Q: What does r2SCAN+U give for tetragonal Fe1 In1 O6 Te1 (space group P42nm)?
A: The elastic constant C11 is 246 GPa, the elastic constant C12 is 163 GPa, the elastic constant C13 is 136 GPa, the elastic constant C33 is 397 GPa, the elastic constant C44 is 83.5 GPa and the elastic constant C66 is 170 GPa.

Q: What does r2SCAN+rVV10 give for C9H13FN6O3 (space group P-1)?
A: The elastic constant C24 is 6.2 GPa, the elastic constant C25 is 0.5 GPa, the elastic constant C26 is 7.1 GPa, the elastic constant C34 is 20.7 GPa, the elastic constant C35 is -7.1 GPa and the elastic constant C36 is -4.3 GPa.

Q: What does r²SCAN give for tetragonal Ba2 Ca1 Cu2 O8 Tl2 (space group I4/mmm)?
A: The elastic constant C11 is 168 GPa, the elastic constant C12 is 104 GPa, the elastic constant C13 is 49.0 GPa, the elastic constant C33 is 113 GPa, the elastic constant C44 is 25.2 GPa and the elastic constant C66 is 75.1 GPa.

Q: What does r²SCAN give for MgPt6Al (space group P4/mmm)?
A: The elastic constant C11 is 307 GPa, the elastic constant C12 is 186 GPa, the elastic constant C13 is 182 GPa, the elastic constant C33 is 313 GPa, the elastic constant C44 is 118 GPa and the elastic constant C66 is 118 GPa.

Task: estimate the r²SCAN result for tetragonal Ca2 O1 Si1 Sr1 (space group P4/mmm).
Answer: elastic constant C11 125 GPa, elastic constant C12 34.9 GPa, elastic constant C13 21.8 GPa, elastic constant C33 139 GPa, elastic constant C44 43.4 GPa and elastic constant C66 60.6 GPa

Q: What does r²SCAN give for Cu6ZnFe2Sn3S12 (space group I-4)?
A: The elastic constant C16 is 0.4 GPa.

Task: estimate the r²SCAN result for tetragonal Ir1 Mo2 V5 (space group I4/mmm).
Answer: elastic constant C11 458 GPa, elastic constant C12 137 GPa, elastic constant C13 149 GPa, elastic constant C33 440 GPa, elastic constant C44 82.7 GPa and elastic constant C66 83.4 GPa

Task: estimate the r²SCAN result for ZnV4S8 (space group F-43m).
Answer: elastic constant C11 125 GPa, elastic constant C12 52.6 GPa and elastic constant C44 54.6 GPa